Simulation summary

- cubic Ag3Sn2Ge3P6 (I-43m), H interstitial defect, in the growth regime where the defect forms most readily: r2SCAN with HSE06 band edges formation energy with the Fermi level at midgap 1.74 eV